First-principles data

1. Fe3Co5 (Cmmm): r²SCAN ħω_p (intraband, unscreened) 7.39 eV, minimum Drude plasma frequency over polarization directions 7.23 eV, position of the lowest plasmon resonance 8.81 eV, localized surface plasmon resonance quality factor −ε$_{1}$/ε$_{2}$ at 633 nm 0.03, absorptance averaged over the solar spectrum in the opaque limit 35 %, luminous transmittance T$_{lum}$ for a 10 nm thin film 25 %
2. Mo2C (Pnnm): r²SCAN ħω_p (intraband, unscreened) 6.05 eV, minimum Drude plasma frequency over polarization directions 5.32 eV, localized surface plasmon resonance quality factor −ε$_{1}$/ε$_{2}$ at 633 nm 0.06, absorptance averaged over the solar spectrum in the opaque limit 37 %, luminous transmittance T$_{lum}$ for a 10 nm thin film 19 %, average interband ε₂ between 800 and 2500 nm 40
3. SrGe$_{3}$ (I4/mmm): r²SCAN ħω_p (intraband, unscreened) 4.86 eV, minimum Drude plasma frequency over polarization directions 2.54 eV, position of the lowest plasmon resonance 14.29 eV, localized surface plasmon resonance quality factor −ε$_{1}$/ε$_{2}$ at 633 nm 0.38, absorptance averaged over the solar spectrum in the opaque limit 34 %
4. Ca$_{2}$Pd$_{3}$Sb$_{4}$ (I4/mmm): r²SCAN ħω_p (intraband, unscreened) 3.83 eV, minimum Drude plasma frequency over polarization directions 1.66 eV, position of the lowest plasmon resonance 14.04 eV, localized surface plasmon resonance quality factor −ε$_{1}$/ε$_{2}$ at 633 nm 0.78, absorptance averaged over the solar spectrum in the opaque limit 40 %, luminous transmittance T$_{lum}$ for a 10 nm thin film 48 %